Simulation summary

Formula	Space group	Functional	Remark	K/μ	Longitudinal speed of sound [km/s]	Shear wave velocity [km/s]	Average sound velocity [km/s]	Debye temp. [K]	Minimum lattice thermal conductivity κ_min [W/mK]
T′-La2PdO4	-	r2SCAN	-	2.36	5.50	2.87	3.21	388	1.0
C12H12CuN12	C2/c, no. 15	r²SCAN+rVV10	-	2.46	3.85	1.98	2.21	310	0.96
SrCaAu2Ge2	P-3m1	r2SCAN	metallic, and in good metals electrons carry most of the heat	1.97	3.67	2.02	2.25	233	0.52
ZnGaSnSb3	Imm2, no. 44	r²SCAN+rVV10	-	1.82	3.97	2.24	2.49	237	0.48
Sc8GaS4	I4/m, no. 87	r2SCAN	metallic, and in good metals electrons carry most of the heat	1.78	6.40	3.63	4.03	442	1.0
ordered In0.5Al0.5Se	C2/c, no. 15	r²SCAN+rVV10	-	1.76	3.03	1.72	1.91	192	0.41
ZrFeAl	Imma	r2SCAN	metallic, and in good metals electrons carry most of the heat	1.38	6.27	3.81	4.21	495	1.2
Sc2RuAl3	P63/mmc, no. 194	r2SCAN	metallic, and in good metals electrons carry most of the heat	1.62	7.09	4.12	4.58	528	1.3
Mg2TeSe	R-3m	r2SCAN	-	1.48	4.88	2.91	3.22	336	0.73
Nb2PtZn	Pmmm	r2SCAN	metallic, and in good metals electrons carry most of the heat	2.50	5.10	2.61	2.92	345	0.90
Ti7W6O30	P1, no. 1	r²SCAN+U	metallic, and in good metals electrons carry most of the heat	1.46	5.43	3.25	3.59	464	1.2
C16H14CdO7	P-1	r²SCAN+rVV10	-	2.19	4.64	2.47	2.76	396	1.2
BiNiB3O7	Aem2	r²SCAN+U	-	1.53	6.98	4.13	4.57	649	1.9
Co8Cu	I4/mmm, no. 139	r2SCAN	metallic, and in good metals electrons carry most of the heat	2.23	6.01	3.19	3.56	478	1.4
Ca2MgIr2Al	Ibam, no. 72	r2SCAN	metallic, and in good metals electrons carry most of the heat	2.07	4.12	2.24	2.49	271	0.63
V12PdSi3	Pmmm, no. 47	r2SCAN	metallic, and in good metals electrons carry most of the heat	2.01	7.19	3.93	4.38	555	1.5